We ran r²SCAN+rVV10 on Cd3BeSe4 (P-43m) and found that its rms displacement along one axis at 298 K (Cd) is 0.133 Å, its rms displacement along one axis at 298 K (Be) is 0.120 Å and its rms displacement along one axis at 298 K (Se) is 0.113 Å.
When rhenium dioxide trifluoride (ReO2F3) (P2_1/c) is calculated with r²SCAN+rVV10, the rms displacement along one axis at 298 K (Re) is 0.112 Å, the rms displacement along one axis at 298 K (O) is 0.145 Å and the rms displacement along one axis at 298 K (F) is 0.140 Å.
We ran r2SCAN on SrAlTaO5 (C2/c) and found that its rms displacement along one axis at 298 K (Sr) is 0.101 Å, its rms displacement along one axis at 298 K (Al) is 0.065 Å, its rms displacement along one axis at 298 K (Ta) is 0.060 Å and its rms displacement along one axis at 298 K (O) is 0.084 Å.
We ran r2SCAN on Rb10SrSn12 (I-43m) and found that its rms displacement along one axis at 298 K (Rb) is 0.190 Å, its rms displacement along one axis at 298 K (Sr) is 0.112 Å and its rms displacement along one axis at 298 K (Sn) is 0.148 Å.
We ran r²SCAN+rVV10 on BaDyCuTe3 (Cmcm) and found that its rms displacement along one axis at 298 K (Ba) is 0.120 Å, its rms displacement along one axis at 298 K (Dy) is 0.103 Å, its rms displacement along one axis at 298 K (Cu) is 0.140 Å and its rms displacement along one axis at 298 K (Te) is 0.103 Å.
We ran r2SCAN on Cu3In3O8 (P2_1/c) and found that its rms displacement along one axis at 298 K (Cu) is 0.074 Å, its rms displacement along one axis at 298 K (In) is 0.068 Å and its rms displacement along one axis at 298 K (O) is 0.078 Å.
When CsSmCdSe3 (Cmcm) is calculated with r²SCAN+rVV10, the rms displacement along one axis at 298 K (Cs) is 0.158 Å, the rms displacement along one axis at 298 K (Sm) is 0.106 Å, the rms displacement along one axis at 298 K (Cd) is 0.122 Å and the rms displacement along one axis at 298 K (Se) is 0.110 Å.
We ran r2SCAN on Ca5Ge3O11 (P-1) and found that its rms displacement along one axis at 298 K (Ca) is 0.091 Å, its rms displacement along one axis at 298 K (Ge) is 0.074 Å and its rms displacement along one axis at 298 K (O) is 0.099 Å.
When G-phase Zr6Co16Ge7 is calculated with r2SCAN, the rms displacement along one axis at 298 K (Zr) is 0.065 Å, the rms displacement along one axis at 298 K (Co) is 0.064 Å and the rms displacement along one axis at 298 K (Ge) is 0.064 Å.
We ran r²SCAN+U+rVV10 on Bi2FeO(SeO3)2Cl3 (P21/m) and found that its rms displacement along one axis at 298 K (Bi) is 0.108 Å, its rms displacement along one axis at 298 K (Fe) is 0.087 Å, its rms displacement along one axis at 298 K (Se) is 0.089 Å, its rms displacement along one axis at 298 K (Cl) is 0.129 Å and its rms displacement along one axis at 298 K (O) is 0.106 Å.
We ran r2SCAN on Ba12Cl5F19 (P-62m) and found that its rms displacement along one axis at 298 K (Ba) is 0.100 Å, its rms displacement along one axis at 298 K (Cl) is 0.125 Å and its rms displacement along one axis at 298 K (F) is 0.133 Å.
We ran r²SCAN+rVV10 on La2Bi (I4/mmm) and found that its rms displacement along one axis at 298 K (La) is 0.103 Å and its rms displacement along one axis at 298 K (Bi) is 0.095 Å.
We ran r2SCAN on BiZnO3 (R3) and found that its rms displacement along one axis at 298 K (Bi) is 0.084 Å, its rms displacement along one axis at 298 K (Zn) is 0.095 Å and its rms displacement along one axis at 298 K (O) is 0.098 Å.
When gamma-titanium aluminide is calculated with r2SCAN, the rms displacement along one axis at 298 K (Ti) is 0.071 Å and the rms displacement along one axis at 298 K (Al) is 0.074 Å.
We ran r2SCAN on chalcopyrite cadmium germanium phosphide (I-42d) and found that its rms displacement along one axis at 298 K (Cd) is 0.112 Å, its rms displacement along one axis at 298 K (Ge) is 0.085 Å and its rms displacement along one axis at 298 K (P) is 0.091 Å.
We ran r2SCAN on RbGd2CuS4 (Cmcm) and found that its rms displacement along one axis at 298 K (Rb) is 0.120 Å, its rms displacement along one axis at 298 K (Gd) is 0.085 Å, its rms displacement along one axis at 298 K (Cu) is 0.111 Å and its rms displacement along one axis at 298 K (S) is 0.093 Å.
When Zn3BeO4 (Pmn2_1) is calculated with r2SCAN, the rms displacement along one axis at 298 K (Zn) is 0.080 Å, the rms displacement along one axis at 298 K (Be) is 0.076 Å and the rms displacement along one axis at 298 K (O) is 0.075 Å.
We ran r²SCAN+rVV10 on YInTeSe (R3m) and found that its rms displacement along one axis at 298 K (Y) is 0.112 Å, its rms displacement along one axis at 298 K (In) is 0.175 Å, its rms displacement along one axis at 298 K (Te) is 0.115 Å and its rms displacement along one axis at 298 K (Se) is 0.112 Å.
When pseudowollastonite (calcium metasilicate) (C2/c) is calculated with r2SCAN, the rms displacement along one axis at 298 K (Ca) is 0.092 Å, the rms displacement along one axis at 298 K (Si) is 0.072 Å and the rms displacement along one axis at 298 K (O) is 0.101 Å.
When Sr2LuNbO6 (P21/c) is calculated with r2SCAN, the rms displacement along one axis at 298 K (Sr) is 0.087 Å, the rms displacement along one axis at 298 K (Lu) is 0.061 Å, the rms displacement along one axis at 298 K (Nb) is 0.057 Å and the rms displacement along one axis at 298 K (O) is 0.090 Å.
We ran r2SCAN on CuZn2MnSe4 (I-42m) and found that its rms displacement along one axis at 298 K (Cu) is 0.128 Å, its rms displacement along one axis at 298 K (Zn) is 0.122 Å, its rms displacement along one axis at 298 K (Mn) is 0.117 Å and its rms displacement along one axis at 298 K (Se) is 0.109 Å.
We ran r²SCAN+rVV10 on magnesium tungstate (MgWO4) (C2/c) and found that its rms displacement along one axis at 298 K (Mg) is 0.087 Å, its rms displacement along one axis at 298 K (W) is 0.066 Å and its rms displacement along one axis at 298 K (O) is 0.087 Å.
We ran r²SCAN+rVV10 on CuAlGeTe4 (I-4) and found that its rms displacement along one axis at 298 K (Cu) is 0.129 Å, its rms displacement along one axis at 298 K (Al) is 0.115 Å, its rms displacement along one axis at 298 K (Ge) is 0.106 Å and its rms displacement along one axis at 298 K (Te) is 0.110 Å.
We ran r²SCAN+U on Co3(C2O4)(SeO3)2 (C2/m) and found that its rms displacement along one axis at 298 K (Co) is 0.090 Å, its rms displacement along one axis at 298 K (C) is 0.093 Å, its rms displacement along one axis at 298 K (Se) is 0.087 Å and its rms displacement along one axis at 298 K (O) is 0.106 Å.
We ran r²SCAN+rVV10 on LaBiSe3 (P21/m) and found that its rms displacement along one axis at 298 K (La) is 0.100 Å, its rms displacement along one axis at 298 K (Bi) is 0.111 Å and its rms displacement along one axis at 298 K (Se) is 0.105 Å.
When lithium hexafluorophosphate (LiPF6) (R-3) is calculated with r2SCAN, the rms displacement along one axis at 298 K (Li) is 0.140 Å, the rms displacement along one axis at 298 K (P) is 0.097 Å and the rms displacement along one axis at 298 K (F) is 0.129 Å.
We ran r2SCAN on Hf2ZrN4 (Cmcm) and found that its rms displacement along one axis at 298 K (Hf) is 0.056 Å, its rms displacement along one axis at 298 K (Zr) is 0.065 Å and its rms displacement along one axis at 298 K (N) is 0.066 Å.
When ceria (CeO2) is calculated with r2SCAN, the rms displacement along one axis at 298 K (Ce) is 0.059 Å and the rms displacement along one axis at 298 K (O) is 0.080 Å.
When ZrGa2-type TiAl2 is calculated with r2SCAN, the rms displacement along one axis at 298 K (Ti) is 0.064 Å and the rms displacement along one axis at 298 K (Al) is 0.072 Å.
When CaIn2P2 (P63/mmc) is calculated with r2SCAN, the rms displacement along one axis at 298 K (Ca) is 0.099 Å, the rms displacement along one axis at 298 K (In) is 0.095 Å and the rms displacement along one axis at 298 K (P) is 0.088 Å.
We ran r2SCAN on BiRuTe (P21/c) and found that its rms displacement along one axis at 298 K (Bi) is 0.069 Å, its rms displacement along one axis at 298 K (Ru) is 0.060 Å and its rms displacement along one axis at 298 K (Te) is 0.066 Å.
We ran r2SCAN on Na2ZnB6O11 (C2/c) and found that its rms displacement along one axis at 298 K (Na) is 0.128 Å, its rms displacement along one axis at 298 K (Zn) is 0.139 Å, its rms displacement along one axis at 298 K (B) is 0.095 Å and its rms displacement along one axis at 298 K (O) is 0.112 Å.